Q: What does r2SCAN+rVV10 give for Ga2MgSe4 in R-3m?
A: The S_vib at 50 K is 30.8 J/(mol K), the S_vib at 100 K is 87.5 J/(mol K), the S_vib at 200 K is 179.9 J/(mol K), the S_vib at 298 K is 242.9 J/(mol K), the S_vib at 600 K is 360.5 J/(mol K) and the S_vib at 1000 K is 448.7 J/(mol K).

Q: What does DFT-r2SCAN give for Zr4SiAs in P4/mcc?
A: The energy above the convex hull is 16 meV per atom, the cohesive energy Ec is 5.98 eV atom⁻¹, the DOS at the Fermi level is 0.33 per eV per atom, the unrenormalized Sommerfeld coefficient γ0 is 4.62 mJ/(mol K²) and the volumetric mass density is 6.61 g cm⁻³.

Task: estimate the DFT-r2SCAN result for Cu4Al with Zn on 6 of 16 Cu sites and Ga on 2 of 4 Al sites.
Answer: relative volume change upon formation from the pure elements -4.98 %, heat of formation (ΔH_form) -0.0987 eV/atom and energy with respect to the most stable combination of other phases 0.054 eV/atom

Task: estimate the DFT-r2SCAN result for Ca2Ir2In3Ge in Cm.
Answer: energy above the convex hull 49 meV per atom, cohesive energy Ec 4.26 eV atom⁻¹, DOS at the Fermi level 0.46 per eV per atom, unrenormalized Sommerfeld coefficient γ0 8.64 mJ/(mol K²), volumetric mass density 8.55 g cm⁻³ and formation energy E_f calculated with spin–orbit coupling (SOC) -0.566 eV atom⁻¹